Calculated properties

Cs2CrVBr6 (space group C2/m) by r²SCAN+U+rVV10 -> distance to the next valence band of its spin 0.28 eV
monoclinic Sr2PuO5 (space group C2/c) by DFT (r2SCAN) -> distance to the next valence band of its spin 0.08 eV